formula & space group & case & functional & remark & result & expt. \\
\hline
Ta$_4$Nb$_3$Rh intermetallic & P4/mmm, no. 123 & - & r²SCAN & - & bulk modulus 205 GPa & - \\
Y5C3P & C2/m & - & r²SCAN & - & E$_{form}$ -0.7 eV atom⁻¹ & - \\
B$_2$O$_3$ & Imm2, no. 44 & temperature: 300 & r²SCAN & - & maximum directional lattice thermal conductivity at 300 K from the Boltzmann transport equation with r2SCAN 198.73 W/(m·K); directionally averaged lattice thermal conductivity κ$_l$ at 300 K for a monoisotopic composition (Peierls–Boltzmann equation, r2SCAN) 145.82 W/(m·K); four-phonon scattering fraction for heat-carrying modes at 300 K from the Boltzmann transport equation with r2SCAN 1.2 %; κ-weighted median phonon MFP (r2SCAN, BTE, 300 K) 100.7 nm; κ$_{lat}$ along the a axis at 300 K from the phonon Boltzmann equation in r2SCAN 198.73 W/(m·K); r2SCAN lattice thermal conductivity κ$_L$ in the b direction at 300 K from the phonon Boltzmann equation 121.82 W/(m·K) & B2O3 (amorphous): thermal conductivity = 0.52 W/(m K) (298 K, hot-wire) \\
In$_2$LiSbTe$_2$ & I-4m2, no. 119 & -0.75% biaxial strain in the (110) plane & r²SCAN & - & softest optical mode frequency at q = 0 (negative if unstable) 39.09 cm^-1 & - \\
a-SiO$_2$/largely crystalline HfO$_2$ with a mixed VO_x–WO_x layer (75% V, 25% W) & - & - & r²SCAN & a learned potential made the glass & Δt (thickness added to the stack) 3.806 Å & - \\
SrBO2(OH) & P21/c & - & r²SCAN & - & E$_{hull}$ 0.0 meV atom⁻¹; atomization energy per atom 5.69 eV atom⁻¹; mass density 3.42 g/cc & - \\
MgTi$_5$In$_2$ intermetallic & Amm2, no. 38 & - & r²SCAN & - & E$_{form}$ -0.2 eV atom⁻¹ & - \\
LiAgCrO4 & I-4 & +3.6% uniaxial strain along [001], other dimensions held & PBEsol & - & median photon energy hν for optical transitions 4.276 eV; E(ε) − E(0) 3.096 meV atom⁻¹; uniaxial normal stress (compression negative) 2.264 GPa & - \\
ScHf3Fe8 & R3m & - & r²SCAN & - & local magnetic moment on Sc -0.62 μ_B & - \\
film of Cu(001) on SiO$_2$(0001) (quartz structure) & - & - & r²SCAN+rVV10 with HSE06 band edges & - & Schottky barrier to the conduction band 2.25 eV & Cu on SiO2 (amorphous): Schottky barrier for electrons = 3.85 eV (film, thermal oxide on (100) Si, internal photoemission) \\
yttrium ruthenium arsenide (YRu$_6$As$_4$) & P-6m2, no. 187 & - & r²SCAN & - & Y 4d orbital occupancy per atom 2.1; occupied Y 4d band center relative to the Fermi level -2.96 eV; Ru 4d orbital occupancy per atom 7.3; occupied Ru 4d band center relative to the Fermi level -2.48 eV; As 4s orbital occupancy per atom 1.5; occupied As 4s band center relative to the Fermi level -12.35 eV & - \\
Ta$_7$Rh$_6$ intermetallic & R-3m, no. 166 & - & PET-MAD-S 1.6 (machine-learned potential) & - & softest optical mode frequency at q = 0 (negative if unstable) 70.10 cm^-1 & - \\
K2(SH)I & P21/m & - & r²SCAN+rVV10 & - & electric field gradient V$_{zz}$ at H 2.25 ×10²¹ V/m²; H quadrupolar asymmetry parameter η$_Q$ 0.00; H quadrupolar coupling magnitude 0.155 MHz; highest NQR transition frequency for H 0.117 MHz; electric field gradient V$_{zz}$ at S 19.4 ×10²¹ V/m²; S quadrupolar asymmetry parameter η$_Q$ 0.04 & - \\
lanthanum rhenium oxide (La$_2$Re$_2$O) & Fd-3m, no. 227 & (311)-oriented surface & r²SCAN & - & surface energy σ 1.3 J/m² & - \\
ZrN & P-62m & +2.4% biaxial strain in the (0001) plane & PET-OMAD-S (machine-learned potential) & without LO-TO splitting & highest Γ-point phonon frequency 602 cm^-1 & - \\
palladium vanadium sulfide (Pd$_3$V$_2$S$_8$) & P-3m1, no. 164 & - & r²SCAN+rVV10 and r²SCAN & - & mean LO phonon frequency ω$_{LO}$ 35 meV & - \\
SrScZn$_{17}$ intermetallic & R3m, no. 160 & - & r²SCAN & metallic, and in good metals electrons carry most of the heat & K/G 1.65; v$_l$ 4.73 km/s; transverse sound velocity 2.74 km/s; mean acoustic wave velocity 3.04 km/s; Debye temperature (Θ$_D$) 362 K; amorphous limit of the lattice thermal conductivity 0.91 W/(m·K) & - \\
ZnInGaO4 & R3m & holes & HSE06 with spin–orbit coupling & - & thermoelectric power at 600 K and a carrier density of 1e+18 cm⁻³ 760 uV/K; thermoelectric power at 600 K and a carrier density of 1e+19 cm⁻³ 562 uV/K; thermoelectric power at 600 K and a carrier density of 1e+20 cm⁻³ 365 uV/K; thermoelectric power at 600 K and a carrier density of 1e+21 cm⁻³ 178 uV/K & - \\
MnN$_2$O$_6$ & Pa-3, no. 205 & - & HSE06 & - & calculated band-gap energy 4.4 eV & - \\
barium tantalum oxide (BaTa$_2$O$_6$) & P-31m, no. 162 & F dopant on an O site (FO), in the growth that favours it most & r²SCAN with HSE06 band edges & - & formation energy for E$_F$ in the middle of the band gap -0.49 eV & - \\
TiNb$_2$Mn intermetallic & Immm, no. 71 & - & TM & - & cell volume per atom 16 Å3/atom & - \\
CuFePb & P4/nmm & on the lattice of CuFeSb & HSE06 & - & electronic DOS in a window of about ±0.2 eV centered on the Fermi energy 0.349 states/eV per atom; spin polarisation in the vicinity of the Fermi level -27.24 %; max. atomic spin moment m$_s$ 2.941 μ_B & - \\
bloedite-type Na$_2$Fe(SO$_4$)$_2$·4H$_2$O & - & - & HSE06 & - & calculated band-gap energy 4.4 eV & - \\
BiF$_5$Ge & P1, no. 1 & conduction-band electrons & r²SCAN with spin–orbit coupling & - & thermoelectric power at 900 K and a carrier density of 1e+18 cm⁻³ -740 uV/K; thermoelectric power at 900 K and a carrier density of 1e+19 cm⁻³ -542 uV/K; thermoelectric power at 900 K and a carrier density of 1e+20 cm⁻³ -344 uV/K; thermoelectric power at 900 K and a carrier density of 1e+21 cm⁻³ -148 uV/K & - \\